Computed values

- ZrCoGa5 (P4/mmm): MACE-MPA-0 (machine-learned potential) volume of the unit cell (Z = 1) 112.5 Å³
- La2PdSi3 (C2): PBEsol unit cell volume (Z = 2) 253.8 Å³
- BeGa2SnN4 (I-42m): r2SCAN+rVV10 conventional cell volume 177.8 Å³, number of formula units Z 2
- AlSnF5 (P2/c): r²SCAN unit-cell volume 198.8 Å³, number of formula units Z 2
- MgTl2SiS4 (I-42m): PET-OMat-S (machine-learned potential) unit cell volume 398.5 Å³, number of atoms in the cell 16, volume per atom 24.90 Å³
- Sn2Cd3SeTe4 (I4/mmm): PBEsol unit cell volume 554.1 Å³, number of formula units Z 2
- calcium metasilicate (I4/mcm): PBE cell volume (Z = 4) 187.6 Å³
- WMoSe4 (P-6m2): r2SCAN+rVV10 unit cell volume 124.1 Å³, number of atoms in the cell 6